Q: What does r2SCAN+SOC give for Mo2O8RhTl (P-3m1, trigonal)?
A: The valence-band spin-splitting energy is 0.00 meV, the linear-in-k valence-band spin-splitting parameter is 0.00 eV Å, the spin splitting of the conduction band is 0.00 meV and the spin-splitting strength α in the conduction band is 0.00 eV Å.

Q: What does DFT-r2SCAN give for Gd2GeO5 (C2/c, monoclinic)?
A: The net magnetic moment μ is 0.00 μB/atom.

Task: estimate the r2SCAN+D3(BJ) result for BrCl2Tl (Cm, monoclinic) (at 3 GPa).
Answer: lowest Γ-point phonon frequency excluding acoustic modes (imaginary reported as negative) 34.31 1/cm

Task: estimate the r2SCAN+rVV10 result for SiO2(001) (I-42d) grown on rhombohedral InSe(0001).
Answer: shortest nearest-neighbor distance across the interface 2.10 Å